DFT results

- ZnO-SnO₂-WO₃ glass (molar ratio 56:34:10): r2SCAN+rVV10 (remark: a learned potential made the glass; this method failed its lab check; its conductivities tend to be low) Allen–Feldman thermal conductivity κ$_{AF}$ at T = 100 K 0.432 W/(m·K), Allen–Feldman thermal conductivity κ$_{AF}$ at T = 150 K 0.566 W/(m·K), Allen–Feldman thermal conductivity κ$_{AF}$ at T = 200 K 0.656 W/(m·K), Allen–Feldman thermal conductivity κ$_{AF}$ at T = 250 K 0.717 W/(m·K), Allen–Feldman thermal conductivity κ$_{AF}$ at T = 400 K 0.813 W/(m·K), Allen–Feldman thermal conductivity κ$_{AF}$ at T = 500 K 0.841 W/(m·K)